| compound | symmetry | system | method | result |
|---|---|---|---|---|
| BaCs2F6Pb | Fm-3m | - | r2SCAN shifted to the HSE06 gap | refractive index in the long-wavelength limit 1.56; clamped-ion dielectric permittivity ε(∞) 2.44; real part of the complex refractive index at 589 nm 1.58; constringence 46; direct absorption onset at α = 1 μm⁻¹ 6.09 eV; computed onset energy in excess of the band gap E_g 0.32 eV |
| In3SbTe2 | Immm | - | r2SCAN+rVV10 | E_f -0.32 eV atom⁻¹ |
| CdCo2Ti3 | Fd-3m | - | r2SCAN | net magnetization 0.00 μB per atom |
| Cs2NaCoH6 | P-3m1 | - | r2SCAN | shear modulus μ 8.2 GPa; elastic modulus 20.3 GPa; transverse contraction ratio 0.24; ρ 3.27 g/cm3; bulk modulus of elasticity 13.0 GPa; A_U 2.8 |
| Ti2VZn | P4/mmm | - | r2SCAN | electric field gradient (EFG) V_zz at titanium nuclei -0.03 ×10²¹ V/m²; electric field gradient (EFG) V_zz at vanadium nuclei 3.13 ×10²¹ V/m²; η_Q(V) 0.00; magnitude of C_Q(V) 3.93 MHz; frequency of the uppermost V NQR line 0.843 MHz; electric field gradient (EFG) V_zz at zinc nuclei -1.52 ×10²¹ V/m² |
| CdHgTe7Zn5 | R3m | - | r2SCAN | E_f -0.49 eV atom⁻¹ |
| CN3Ti6 | P21/m | - | r2SCAN | D(E_F) 0.40 per eV per atom |
| K2ZrGe2O7 | C2/c | interstitial H, in the growth that favours it most | r2SCAN with HSE06 band edges | E_form at the VBM (q = +1) -2.67 eV; E_form at the VBM (q = 0) 2.34 eV; E_form at the VBM (q = -1) 5.94 eV |
| Cs2TlGe2I7 | C2/m | - | r2SCAN+rVV10 | energy above the ground-state hull 50 meV/atom; cohesive energy per atom 2.70 eV atom⁻¹; ρ 4.85 g/cm3; formation energy per atom including spin-orbit coupling -0.820 eV atom⁻¹ |
| Li2Na3O6Tc | C2/m | - | r2SCAN | Tc 4d orbital occupancy per atom 4.2; VBM-referenced center of mass of the occupied Tc 4d partial DOS -4.62 eV; O 2p orbital occupancy per atom 5.0; VBM-referenced center of mass of the occupied O 2p partial DOS -1.74 eV |
| Al3GeLa2 | P-6m2 | lattice parameters set to Sr2Al3Ge values | r2SCAN | mean nearest-neighbour (NN) spacing 2.855 Å; mean bond length between the La site and its 12 nearest neighbours 3.504 Å |
| Cl5Cs2NbS | I4mm | - | r2SCAN+rVV10 | energy separation between the two highest valence bands 0.00 eV |
| HfRh2Sb2Ti | Pm | - | r2SCAN | Hf 5d orbital occupancy per atom 2.9; VBM-referenced center of mass of the occupied Hf 5d partial DOS -2.47 eV; Ti 3d orbital occupancy per atom 2.8; VBM-referenced center of mass of the occupied Ti 3d partial DOS -1.70 eV; Rh 4d orbital occupancy per atom 8.4; VBM-referenced center of mass of the occupied Rh 4d partial DOS -2.96 eV |
| AuNNb2V | P4/mmm | - | r2SCAN | E_f -0.65 eV atom⁻¹ |
| hexagonal Ti2AlC(0001)/orthorhombic LiC(101), coincidence cell 2 | - | - | r2SCAN+rVV10 | minimum interfacial distance 2.05 Å; interfacial dipole shift 2.83 eV |
| O20SnTi9 | C2/m | - | r2SCAN shifted to the HSE06 gap | refractive index in the long-wavelength limit 2.38; clamped-ion dielectric permittivity ε(∞) 5.65; real part of the complex refractive index at 589 nm 2.48; zero-frequency electronic birefringence Δn(0) 0.183; birefringence (λ = 589 nm) 0.198; constringence 17 |